Formula; Symmetry; Method; Energy separation ΔE to the next valence band [eV]
RbK5Cl6; C2/m, #12; r²SCAN+rVV10; 0.00
Fr3K(SeO3)2; P-3m1, #164; r2SCAN; 0.00
LuAl3(BO3)4; R32, #155; r2SCAN; 0.01
orthorhombic inverse perovskite Ca3GeO; Pnma, #62; r2SCAN; 0.00